| Formula | Symmetry | Case | Theory | Remark | Result | observed |
|---|---|---|---|---|---|---|
| CdI2-type manganese(II) iodide | - | - | B3LYP | it relaxed far from the starting structure | lattice constant a 4.265 Å; lattice constant c 11.334 Å | a = 4.16, c = 6.82 Å (CdI2 type) |
| monoclinic HfO2 | P21/c | Sc on Hf's site next to Sn on Hf's site | HSE06 hybrid DFT | the host may rearrange around Sc_Hf(+1) | binding energy (positive if they attract) (Sc_Hf(+1) + Sn_Hf(+1) → Sc_Hf–Sn_Hf(+2)) -0.02 eV | - |
| intermetallic Nb2Ni2Rh | P4/mbm | - | r2SCAN meta-GGA | - | elastic constant (C11) 376 GPa; elastic constant (C12) 156 GPa; elastic constant (C13) 175 GPa; elastic constant (C33) 333 GPa; elastic constant (C44) 99.9 GPa; elastic constant (C66) 126 GPa | - |
| copper chromium tantalum sulfide Cu2Cr3TaS8 | Pmna | - | r2SCAN meta-GGA | - | calculated band gap 0.22 eV | - |
| AgCuCdGeSe4 | I-4 | - | r2SCAN+rVV10 | - | electron mass (in the ab plane) 0.048 m_e; electron mass (along c) 0.057 m_e | - |
| wolframite indium tantalate | - | germanium substituting for indium (Ge_In), 1 of 4 replaced | PBEsol+U | doubtful: the moment doesn't fit the electron count, so bands are partly filled on this k-mesh | net spin moment of the cell 0.502 μB; largest spin moment on one atom 0.158 μB | - |
| Al2Sn(BO3)2F2 | I41/amd | Sb on Sn's site | HSE06 hybrid DFT | further charges may be stable | transition level above valence band (+1/0) 3.46 eV; transition level below conduction band (+1/0) 1.87 eV; transition level above valence band (0/-1) 3.85 eV; transition level below conduction band (0/-1) 1.48 eV; transition level above valence band (-1/-2) 4.33 eV; transition level below conduction band (-1/-2) 1.00 eV | - |
| BaNd2Ti3O10 | Cmcm | - | r2SCAN meta-GGA | - | hole mass (along a) 0.69 m_e; hole mass (along c) 5.2 m_e | - |
| CoMnO7P2 | P1 | - | r2SCAN+U | - | gap slope with pressure -8.6 meV/GPa; calculated gap slope with log volume 1.11 eV; calculated least direct gap slope with log volume 1.13 eV; log moment slope with log volume 0.03; hydrostatic bulk modulus 130 GPa | - |
| Al2CTe | I-42d | - | r2SCAN shifted to the HSE06 gap | - | refractive index at long wavelengths 2.85; electronic permittivity 8.11; refractive index at 589 nm 3.08; birefringence at long wavelengths 0.154; birefringence at 589 nm 0.194; onset of direct absorption at 1 per μm 3.08 eV | - |
| La3BeCrS7 | P63 | - | r2SCAN meta-GGA | without LO-TO splitting | top optical phonon 528 cm⁻¹ | - |
| cubic titanium pyrophosphate | Pa-3 | - | r2SCAN meta-GGA | - | energy above hull 26 meV/atom; cohesive energy 5.80 eV/atom; density 2.73 g/cm³ | TiP2O7 (cubic, Pa-3): density 3.106 g/cm³ (x-ray data) |